DFT results

Al3GaO6 (Pc)
functional: r2SCAN meta-GGA
lowest zone-center optical phonon frequency (negative if imaginary): 171.6 cm⁻¹
mean clamped-ion dielectric constant: 3.433
long-wavelength refractive index n<sub>∞</sub> averaged over polarisation directions: 1.853

ScIrGa<sub>5</sub> (P4/mmm, no. 123)
functional: GGA-PBEsol
lowest zone-center optical phonon frequency (negative if imaginary): 87.08 cm⁻¹

HgP<sub>2</sub> (Pna2<sub>1</sub>, no. 33)
functional: GGA-PBEsol
lowest zone-center optical phonon frequency (negative if imaginary): 41.73 cm⁻¹
mean clamped-ion dielectric constant: 13.23
average κ<sub>L</sub> at 300 K: 2.897 W/mK
average κ<sub>L</sub> at 300 K (isotopically pure): 2.911 W/mK
long-wavelength refractive index n<sub>∞</sub> averaged over polarisation directions: 3.637

Pb<sub>3</sub>O<sub>4</sub> (Pbam, no. 55)
functional: DFT-LDA
lowest zone-center optical phonon frequency (negative if imaginary): 33.72 cm⁻¹

PbWO<sub>3</sub> (Pm-3m, no. 221)
functional: HSE12
lowest zone-center optical phonon frequency (negative if imaginary): 50.79 cm⁻¹

Cs<sub>2</sub>TeCl<sub>2</sub>Br<sub>4</sub> (I4/mmm, no. 139)
functional: GGA-PBEsol
lowest zone-center optical phonon frequency (negative if imaginary): 21.80 cm⁻¹

SNF (P-42<sub>1</sub>c, no. 114), at a pressure of 1 GPa
functional: HSE06+D3(BJ)
lowest zone-center optical phonon frequency (negative if imaginary): 54.17 cm⁻¹

Hg<sub>2</sub>Cd<sub>5</sub>S<sub>7</sub> (I-4m2, no. 119)
functional: GGA-PBEsol
lowest zone-center optical phonon frequency (negative if imaginary): 24.22 cm⁻¹

ordered Mg<sub>0.5</sub>Cd<sub>0.5</sub>PtIn (P-4m2, no. 115), (001) in-plane biaxial strain of +2%, no out-of-plane cell relaxation
functional: r2SCAN meta-GGA
lowest zone-center optical phonon frequency (negative if imaginary): 72.14 cm⁻¹

Sr<sub>2</sub>CuInO<sub>3</sub>Se (P4/nmm, no. 129), lattice parameters set to Sr<sub>2</sub>CuInO<sub>3</sub>S values
functional: r2SCAN meta-GGA
lowest zone-center optical phonon frequency (negative if imaginary): -43.42 cm⁻¹

AgScGeO4 (I-4)
functional: MACE-MPA-0 (machine-learned potential)
lowest zone-center optical phonon frequency (negative if imaginary): 55.34 cm⁻¹

NaAlMo<sub>2</sub>O<sub>8</sub> (P-3m1, no. 164)
functional: PET-MAD-S 1.6 (machine-learned potential)
lowest zone-center optical phonon frequency (negative if imaginary): 39.44 cm⁻¹

Ta4Cu (Fmmm)
functional: GGA-PBEsol
lowest zone-center optical phonon frequency (negative if imaginary): 47.55 cm⁻¹

TlCdFI<sub>2</sub> (P2<sub>1</sub>/m, no. 11)
functional: r2SCAN+rVV10
remark: doubtful: it relaxed to a cell whose proportions differ from the given one's by over 8%
lowest zone-center optical phonon frequency (negative if imaginary): 32.26 cm⁻¹

NiCuAsO (P4/nmm)
functional: PET-OMAD-S (machine-learned potential)
lowest zone-center optical phonon frequency (negative if imaginary): 22.65 cm⁻¹

CsInS2 (I-4m2)
functional: MACE-MPA-0 (machine-learned potential)
lowest zone-center optical phonon frequency (negative if imaginary): 50.11 cm⁻¹